Simulation summary

With PET-OMat-S (machine-learned potential), we obtain for NbMoCN in P-3m1, trigonal ((2,2) superlattice) a volume of 10.9 Å³/atom.
With GGA-PBEsol, we obtain for Sr3V2O8 in C2, monoclinic (under biaxial strain of +1.6% in the (001) plane, other dimensions fixed) a mean distance to the nearest neighbour of 1.888 Å, a shortest distance from V to its first shell of neighbours of 1.697 Å and a longest distance from V to its first shell of neighbours of 1.724 Å.
Calculations on amorphous SnGaInOx (Sn:Ga:In = 53:25:22) with r²SCAN+rVV10 (remark: a learned potential made the glass; this method failed its lab check; its conductivities tend to be low) yield a Allen-Feldman thermal conductivity (600 K) of 0.945 W/(m K).
With r²SCAN+U, we obtain for a random alloy of Ca0.375Sr0.625V4O9 in P4/n an energy of formation of -2.65 eV/atom.
With MS2, we obtain for Hf3Pt2NiGe3 in P3m1, trigonal (remark: doubtful: it includes the strain energy of another functional's geometry) an energy of formation of -0.89 eV/atom.
With r²SCAN+rVV10, we obtain for ZrN(100) on Fe(100) a work of separation of 2.01 J/m², a shortest distance across of 2.12 Å and a contact potential of -1.68 eV.
With r²SCAN, we obtain for SrCaGa3 in Cmcm an energy of formation of -0.56 eV/atom.
Calculations on LiAlS2 in P-4m2, tetragonal (temperature: 300) with Boltzmann equation in r²SCAN yield a mean lattice thermal conductivity in r2SCAN at 300 K of 37.5 W/(m K), a lattice thermal conductivity in its worst direction at 300 K by the Boltzmann equation in r2SCAN of 17.91 W/(m K), a ratio of the best direction's lattice thermal conductivity to the worst's at 300 K by the Boltzmann equation in r2SCAN of 2.64, a mean width of the phonons, as a share of their frequency, at 300 K by the Boltzmann equation in r2SCAN of 0.65 % and a share of the lattice thermal conductivity that is tunnelling between modes at 300 K by the Boltzmann equation in r2SCAN of 0.17 %.
Calculations on Ta2Nb2C3 in C2/m with r²SCAN yield an interband ε2 (0.5 eV) of 28, an interband ε2 (0.75 eV) of 31, an interband ε2 (1 eV) of 32, an interband ε2 (1.25 eV) of 31, an interband ε2 (1.5 eV) of 25 and an interband ε2 (2 eV) of 21.
Calculations on Cs2CdSnI6 in Fm-3m, cubic with r²SCAN+rVV10 yield a distance to the next valence band of 0.83 eV.
With r²SCAN, we obtain for Ni2PtCu2Zn2 in C2/m, monoclinic a plasma frequency of 5.15 eV, a rms Fermi velocity of 4.58 ×10⁵ m/s, a resistivity times mean free path of 9.65 ×10⁻¹⁶ Ω m², a lowest plasma frequency of 5.08 eV, a highest plasma frequency of 5.26 eV and a resistivity times mean free path along best axis of 9.25 ×10⁻¹⁶ Ω m².
With r²SCAN, we obtain for ScZnGa2 in Cmcm an absorption of a small sphere in water (400 to 700 nm) of 10 μm²/μm³ and an absorption of a small sphere in water (700 to 1350 nm) of 4.4 μm²/μm³.
With r²SCAN+rVV10, we obtain for amorphous Sb0.57Te0.43 (remark: a learned potential made the glass; its conductivities tend to be high) a Cahill-Pohl minimum thermal conductivity at 300 K of 0.25 W/(m K), a Cahill-Pohl minimum thermal conductivity at high temperature of 0.25 W/(m K), a longitudinal speed of sound of 2.31 km/s and a transverse speed of sound of 1.25 km/s.
With GGA-PBEsol, we obtain for NiAlPSe in R3m, rhombohedral an energy of formation of -0.33 eV/atom.
Calculations on Mo2Ga4Al3 in C2/m with r²SCAN yield a states at the Fermi level of 0.38 per eV per atom.
With r²SCAN+rVV10 with HSE06 band edges, we obtain for a magnesium-site vacancy in SrMg2Bi2 in P-3m1, trigonal (under the most favorable growth conditions for the defect) a formation energy with Fermi level at valence band top (charge +2) of 2.38 eV, a formation energy with Fermi level at valence band top (charge 0) of 1.99 eV, a formation energy with Fermi level at valence band top (charge -1) of 2.01 eV and a formation energy with Fermi level at valence band top (charge -2) of 2.09 eV.